Calculated properties

Compound; Symmetry; Theory; Result
InPd2Sr; R-3m, rhombohedral; DFT (r2SCAN); "average QTAIM atomic volume of Sr 20.5 Å^3; average QTAIM atomic volume of Pd 25.8 Å^3; average QTAIM atomic volume of In 23.8 Å^3"
InCs4Br6; P4/mnc, tetragonal; r2SCAN+rVV10; "average QTAIM atomic volume of Cs 38.2 Å^3; average QTAIM atomic volume of In 21.6 Å^3; average QTAIM atomic volume of Br 42.9 Å^3"
Rb2PO3F; Pnma, orthorhombic; DFT (r2SCAN); "average QTAIM atomic volume of Rb 25.9 Å^3; average QTAIM atomic volume of P 3.0 Å^3; average QTAIM atomic volume of O 18.5 Å^3; average QTAIM atomic volume of F 16.7 Å^3"
K2Se3; Cmc21; r2SCAN+rVV10; "average QTAIM atomic volume of K 21.6 Å^3; average QTAIM atomic volume of Se 35.3 Å^3"
Sn4TeSe4; I4/m, tetragonal; r2SCAN+rVV10; "average QTAIM atomic volume of Sn 22.0 Å^3; average QTAIM atomic volume of Te 42.4 Å^3; average QTAIM atomic volume of Se 31.0 Å^3"
LiSnO(AsO4); C2/c; DFT (r2SCAN); "average QTAIM atomic volume of Li 3.3 Å^3; average QTAIM atomic volume of Sn 9.8 Å^3; average QTAIM atomic volume of As 7.8 Å^3; average QTAIM atomic volume of O 16.1 Å^3"
SnPu3Rb3Te8; R-3m, rhombohedral; r2SCAN+rVV10; "average QTAIM atomic volume of Rb 30.5 Å^3; average QTAIM atomic volume of Pu 23.2 Å^3; average QTAIM atomic volume of Sn 22.6 Å^3; average QTAIM atomic volume of Te 49.2 Å^3"
Ti6CN3; P21/m, monoclinic; DFT (r2SCAN); "average QTAIM atomic volume of Ti 10.6 Å^3; average QTAIM atomic volume of C 13.3 Å^3; average QTAIM atomic volume of N 11.5 Å^3"
GaCu2LaCa2O7; P1, triclinic; r2SCAN+U; "average QTAIM atomic volume of Ca 12.0 Å^3; average QTAIM atomic volume of La 17.6 Å^3; average QTAIM atomic volume of Cu 9.9 Å^3; average QTAIM atomic volume of Ga 9.2 Å^3; average QTAIM atomic volume of O 13.6 Å^3"
SnNpRbTe3; P21/m, monoclinic; r2SCAN+rVV10; "average QTAIM atomic volume of Rb 29.8 Å^3; average QTAIM atomic volume of Np 23.8 Å^3; average QTAIM atomic volume of Sn 27.9 Å^3; average QTAIM atomic volume of Te 49.0 Å^3"
Zn4Cu7Pd; P-1, triclinic; DFT (r2SCAN); "average QTAIM atomic volume of Pd 16.1 Å^3; average QTAIM atomic volume of Cu 12.1 Å^3; average QTAIM atomic volume of Zn 12.2 Å^3"
ZrO5S; C2/c, monoclinic; DFT (r2SCAN); "average QTAIM atomic volume of Zr 10.5 Å^3; average QTAIM atomic volume of S 3.4 Å^3; average QTAIM atomic volume of O 16.6 Å^3"
HfSe4Br2Cl4; P-1, triclinic; r2SCAN+rVV10; "average QTAIM atomic volume of Hf 11.8 Å^3; average QTAIM atomic volume of Se 26.0 Å^3; average QTAIM atomic volume of Br 34.9 Å^3; average QTAIM atomic volume of Cl 31.7 Å^3"
Fe14CrGe; Cmmm, orthorhombic; DFT (r2SCAN); "average QTAIM atomic volume of Cr 11.0 Å^3; average QTAIM atomic volume of Fe 11.8 Å^3; average QTAIM atomic volume of Ge 14.8 Å^3"
Al8Zr3Y; P3m1, trigonal; DFT (r2SCAN); "average QTAIM atomic volume of Y 15.9 Å^3; average QTAIM atomic volume of Zr 17.8 Å^3; average QTAIM atomic volume of Al 18.6 Å^3"
MnAlO5P; P21/c, monoclinic; r2SCAN+U; "average QTAIM atomic volume of Mn 11.3 Å^3; average QTAIM atomic volume of Al 3.5 Å^3; average QTAIM atomic volume of P 2.7 Å^3; average QTAIM atomic volume of O 16.5 Å^3"
Ru2Y3Ca; P4/mmm, tetragonal; DFT (r2SCAN); "average QTAIM atomic volume of Ca 22.2 Å^3; average QTAIM atomic volume of Y 21.0 Å^3; average QTAIM atomic volume of Ru 30.0 Å^3"
AgCs2F3; C2/c, monoclinic; DFT (r2SCAN); "average QTAIM atomic volume of Cs 35.4 Å^3; average QTAIM atomic volume of Ag 23.2 Å^3; average QTAIM atomic volume of F 17.1 Å^3"
CoSnS2O8; P-1, triclinic; r2SCAN+U; "average QTAIM atomic volume of Co 9.2 Å^3; average QTAIM atomic volume of Sn 20.2 Å^3; average QTAIM atomic volume of S 3.5 Å^3; average QTAIM atomic volume of O 14.8 Å^3"
BeHfSi; P63/mmc, hexagonal; DFT (r2SCAN); "average QTAIM atomic volume of Hf 13.9 Å^3; average QTAIM atomic volume of Be 3.4 Å^3; average QTAIM atomic volume of Si 24.7 Å^3"
TiZrSbP; P-3m1, trigonal; DFT (r2SCAN); "average QTAIM atomic volume of Zr 14.5 Å^3; average QTAIM atomic volume of Ti 10.7 Å^3; average QTAIM atomic volume of Sb 30.2 Å^3; average QTAIM atomic volume of P 23.2 Å^3"
Ga3Zn2Sc2; Cmcm, orthorhombic; DFT (r2SCAN); "average QTAIM atomic volume of Sc 12.5 Å^3; average QTAIM atomic volume of Zn 16.4 Å^3; average QTAIM atomic volume of Ga 21.5 Å^3"
Ba2NiOsO6; Fm-3m; r2SCAN+U; "average QTAIM atomic volume of Ba 20.7 Å^3; average QTAIM atomic volume of Ni 8.7 Å^3; average QTAIM atomic volume of Os 9.8 Å^3; average QTAIM atomic volume of O 11.8 Å^3"
Rb3WF8; Cmc21; r2SCAN+U; "average QTAIM atomic volume of Rb 25.2 Å^3; average QTAIM atomic volume of W 9.4 Å^3; average QTAIM atomic volume of F 15.3 Å^3"